Computed values

HSE06, on the structure from r²SCAN, of the electrons alone, at long wavelengths run on Rb2PaF7 (space group C2/c) finished: birefringence Δn calculated with HSE06 = 0.012, refractive index n (HSE06) = 1.516
HSE06, on the structure from r²SCAN, of the electrons alone, at long wavelengths run on BeCdZn₂P₄ (space group P2₁) finished: birefringence Δn calculated with HSE06 = 0.431, refractive index n (HSE06) = 3.505